According to SevenNet-0 (machine-learned potential), trigonal Te (space group P3121, No. 152) (remark: doubtful: it relaxed to a cell whose proportions differ from the given one's by over 8%) has a volume of the unit cell (3 atoms) of 98.97 Å³. According to DFT (r2SCAN), tetragonal CeZn11 (space group I41/amd, No. 141) has a volume of the unit cell (48 atoms) of 747.8 Å³. According to DFT (r2SCAN), monoclinic Lu2Te3 (space group P21/m, No. 11) has a volume of the unit cell (Z = 2) of 337.6 Å³ and a volume per atom of 33.76 Å³. At the DFT (r2SCAN) level, tetragonal ScW3C (space group P4/mmm, No. 123) shows a volume of the unit cell of 74.10 Å³ and a number of atoms in the cell of 5. According to DFT (r2SCAN), monoclinic Li3BaMg (space group Cm, No. 8) has a volume of the unit cell of 910.2 Å³ and a number of atoms in the cell of 30. According to BEEF-vdW, tetragonal Co3Ni2Cu (space group P4mm, No. 99) has a volume of the unit cell of 67.44 Å³, a number of atoms in the cell of 6 and a volume per atom of 11.24 Å³. At the optB88-vdW level, B2 AlIr shows a volume of the unit cell of 27.50 Å³, a number of formula units Z of 1 and a volume per atom of 13.75 Å³. At the SG4 level, hexagonal CaPdO3 (space group P6322, No. 182) shows a volume of the unit cell (Z = 2) of 134.4 Å³.